Computed values

According to DFT-r2SCAN, YAl2C2 (space group P-3m1) has a unit cell volume (Z = 1) of 63.95 Å³ and a volume per atom of 12.79 Å³.
According to DFT-PBEsol, Cs6OTe2 (space group P-3m1) has a cell volume V (Z = 1) of 366.4 Å³.